According to r²SCAN, a Mn_{Ga} center in zincblende gallium(III) antimonide (1/16 substitution) (remark: doubtful) has a net spin moment of the cell of 4 μB.
At the N12 level, a Zn_{Al} center in AlBCu2S4 [I-4] (1/4 substitution) (remark: doubtful: the moment doesn't fit the electron count, so bands are partly filled on this k-mesh) shows a net spin moment of the cell of 0.748 μB and a largest spin moment on one atom of 0.053 μB.
According to HISS, a neutral B_{i} center in GdO4Pd2 [I41/a] (simulation box of 28 atoms) has a net spin moment of the cell of 29 μB and a largest spin moment on one atom of 6.931 μB.
According to r²SCAN, an Ir_{Co} center (next to 4 Co and 8 Pt) in Co3FePt4 [I4/mmm] (1/12 substitution) (remark: doubtful) has a net spin moment of the cell of 41.86 μB.
At the r²SCAN level, a neutral F vacancy (5-fold site) in Cs2MoF5 [P4/mmm] (32-atom cell) shows a net spin moment of the cell of 1 μB and a largest spin moment on one atom of 2.991 μB.
According to rev-vdW-DF2+U, a vanadium substitutional on Re in O3ReSr [C2/m] (1/6 substitution) has a net spin moment of the cell of 2 μB and a largest spin moment on one atom of 0.819 μB.
At the HLE16 level, a Te_{Br} center in Br2CuLi4N [Immm] (1/10 substitution) shows a net spin moment of the cell of 0.997 μB and a largest spin moment on one atom of 0.168 μB.
According to GGA-PBEsol, a neutral Au vacancy (2-fold site) in ScAuOSe [P21] (32-atom cell) (remark: doubtful) has a net spin moment of the cell of 0.326 μB and a largest spin moment on one atom of 0.071 μB.